Simulation summary

Q: What does r²SCAN+rVV10 give for the P6_3/mmc Hf(0001)/R-3c Ga2O3(0001) interface?
A: The minimum distance across the interface d_min is 2.01 Å and the interfacial dipole shift is 0.99 eV.